First-principles data

ZnHfO3 (R3c, no. 161)
functional: HSE06
min. optical phonon freq. at Γ (imag. as negative): 77.85 cm-1

LaIr2 (Fd-3m, no. 227), on the lattice of NdIr2
functional: HSE06
min. optical phonon freq. at Γ (imag. as negative): 59.24 cm-1

SrMgAu2In2 (P-3m1, no. 164)
functional: HSEsol
min. optical phonon freq. at Γ (imag. as negative): 44.12 cm-1

Zr4RhGa (I422, no. 97)
functional: HSE06
min. optical phonon freq. at Γ (imag. as negative): 55.58 cm-1

In5GaP4Sb2 (C222, no. 21), +1% uniaxial strain along [010]
functional: PBEsol
min. optical phonon freq. at Γ (imag. as negative): 42.66 cm-1

TiNbSi (P4/nmm, no. 129)
functional: r²SCAN
min. optical phonon freq. at Γ (imag. as negative): 141.9 cm-1

RuIr7 (Fm-3m, no. 225)
functional: PBEsol
min. optical phonon freq. at Γ (imag. as negative): 111.1 cm-1

Al6P5As (C222)
functional: PBEsol
min. optical phonon freq. at Γ (imag. as negative): 107.2 cm-1
mean κ_lat (T = 300 K): 39.32 W m-1 K-1
Tr(κL)/3 at 300 K with zero isotopic mass variance: 39.32 W m-1 K-1
average ε∞: 8.516
static refractive index n(0) averaged over directions: 2.918

Ag2Cu2TiTe4 (I-42m, no. 121), -1.5% biaxial strain in the (001) plane
functional: PBEsol
min. optical phonon freq. at Γ (imag. as negative): 45.60 cm-1

Ta3RuN4 (P-3m1, no. 164)
functional: PET-MAD-S 1.6 (machine-learned potential)
min. optical phonon freq. at Γ (imag. as negative): 99.27 cm-1

B2 CoAl (Pm-3m), +2% biaxial strain in the (111) plane
functional: PBEsol
min. optical phonon freq. at Γ (imag. as negative): 307.4 cm-1

MgGa2SnN4 (Pmm2, no. 25)
functional: PBEsol
min. optical phonon freq. at Γ (imag. as negative): 128.2 cm-1

CdZn2S2Se (Imm2, no. 44)
functional: r²SCAN
min. optical phonon freq. at Γ (imag. as negative): 54.05 cm-1
mean κ_lat (T = 300 K): 8.877 W m-1 K-1
Tr(κL)/3 at 300 K with zero isotopic mass variance: 9.188 W m-1 K-1

CaTlSeCl (R3m, no. 160), on the lattice of CaTlSeBr
functional: r2SCAN+rVV10
min. optical phonon freq. at Γ (imag. as negative): 55.44 cm-1

Hf4RhZn (P4/mmm, no. 123), +3% biaxial strain in the (001) plane, other dimensions held
functional: r²SCAN
min. optical phonon freq. at Γ (imag. as negative): 54.69 cm-1

LaPO4 (I4_1/a, no. 88)
functional: r2SCAN+D3(BJ)-ATM
min. optical phonon freq. at Γ (imag. as negative): 98.09 cm-1
average ε∞: 3.504
static refractive index n(0) averaged over directions: 1.872
extraordinary minus ordinary refractive index: -0.001
measured: LaPO4 (monazite, P21/c): refractive index 1.84 (at 589 nm, greatest principal value)

MgTi2Pd3 (P4/mmm, no. 123)
functional: EAM (force field)
remark: doubtful: it relaxed to a cell whose proportions differ from the given one's by over 8%
min. optical phonon freq. at Γ (imag. as negative): 60.71 cm-1

Ba4CaS5 (R-3m, no. 166)
functional: HSE06
min. optical phonon freq. at Γ (imag. as negative): 45.70 cm-1

V2Ru (P-3m1, no. 164)
functional: HSE06
min. optical phonon freq. at Γ (imag. as negative): 212.0 cm-1

MnAu2 (Immm, no. 71), on the lattice of MnPt2
functional: HSE06
min. optical phonon freq. at Γ (imag. as negative): 94.83 cm-1

Cd2HfO4 (C2/m, no. 12), +2.25% biaxial strain in the (001) plane, other dimensions held
functional: r²SCAN
min. optical phonon freq. at Γ (imag. as negative): 54.10 cm-1

CaY2Pt3 (P4/mmm, no. 123)
functional: PET-OMat-S (machine-learned potential)
min. optical phonon freq. at Γ (imag. as negative): 45.12 cm-1

SrCoO6I (P312, no. 149), on the lattice of SrRhO6I
functional: PBEsol
min. optical phonon freq. at Γ (imag. as negative): 112.0 cm-1

NbTi4Mo (P3m1, no. 156)
functional: PET-OMat-S (machine-learned potential)
min. optical phonon freq. at Γ (imag. as negative): 75.56 cm-1